Computed values

| Formula | Space group | Theory | Total magnetic moment per formula unit [μB] |
|---|---|---|---|
| Mn4N12P6S | I-43m, no. 217 | r2SCAN meta-GGA | 0.00 |
| Cr2N3Nb | Immm, no. 71 | GGA-PBEsol | 4.41 |